* Y3AlTiS7 [P6_3]: r2SCAN shifted to the HSE06 gap maximum theoretical PV efficiency for a 0.5-micrometer-thick absorber (direct absorption only) 28.0 %